Calculations on Fe8GaN4 (space group I4/m) with GGA-PBEsol (remark: another spin order may be lower) yield a total magnetic moment of 5.67 μB per formula unit.
With r²SCAN, we obtain for Ti6Ta2Mo (space group P-3) a total magnetic moment of 0.00 μB per formula unit.